Q: What does r2SCAN+SOC give for Ti2PdAg (P4/mmm)?
A: The conventional cell volume (Z = 1) is 64.13 Å³.

Task: estimate the DFT-PBE result for La2Ni9Si6 (P6/mmm).
Answer: unit cell volume (Z = 1) 258.7 Å³

Task: estimate the PET-OMAD-S (machine-learned potential) result for InGa2P3 (I-4m2).
Answer: cell volume (Z = 2) 261.6 Å³ and volume per atom 21.80 Å³

Q: What does DFT-r2SCAN give for TiS2 (Pca21)?
A: The unit cell volume (Z = 4) is 209.2 Å³.

Q: What does DFT-PBE give for BaRhTe (P63/mmc)?
A: The conventional cell volume is 174.8 Å³ and the number of formula units Z is 2.

Q: What does r2SCAN+rVV10 give for Zn7BeSe8 (F-43m)?
A: The volume of the conventional unit cell is 1393 Å³ and the number of formula units Z is 4.

Q: What does GFN1-xTB (tight binding) give for Sn2Si3 (R-3m)?
A: The unit-cell volume (hexagonal axes) is 780.6 Å³, the number of formula units Z is 6 and the volume per atom is 26.02 Å³.

Q: What does DFT-HSE06 give for B3AlP2Sb2 (P3m1)?
A: The cell volume (8 atoms) is 135.5 Å³.

Q: What does DFT-r2SCAN give for BaCo4Pt2 (P-3)?
A: The cell volume is 1217 Å³ and the number of atoms in the cell is 70.

Q: What does DFT-r2SCAN give for beta-Si3N4?
A: The volume of the unit cell is 145.6 Å³ and the number of formula units Z is 2.

Task: estimate the DFT-PBEsol result for anatase-type ZrO2 (I41/amd).
Answer: cell volume 169.1 Å³ and number of formula units Z 4

Q: What does r2SCAN+rVV10 give for K3LiFeH6 (R-3c)?
A: The unit cell volume (hexagonal axes, 66 atoms) is 864.6 Å³.

Task: estimate the DFT-r2SCAN result for Na6TlF12 (R-3).
Answer: volume of the unit cell (hexagonal axes) 811.1 Å³ and number of formula units Z 3

Task: estimate the DFT-PBEsol result for Zr4AlN3 (P63/mmc).
Answer: unit cell volume (Z = 2) 222.9 Å³ and volume per atom 13.93 Å³

Task: estimate the RPBE result for ZrWSi (Ima2).
Answer: conventional cell volume (12 atoms) 204.2 Å³ and volume per atom 17.02 Å³

Task: estimate the DFT-PBE result for Pd (Fm-3m).
Answer: unit-cell volume 61.35 Å³ and number of atoms in the cell 4